Computed values

## orthorhombic W7Ti in Cmmm, orthorhombic
GGA-PBEsol results
unit cell volume: 250.9 Å³
number of atoms in the cell: 16
volume per atom: 15.68 Å³

## rhombohedral Nb3HfO6 in R-3, rhombohedral
GGA-PBEsol results
unit cell volume (hexagonal axes, Z = 6): 822.1 Å³
volume per atom: 13.70 Å³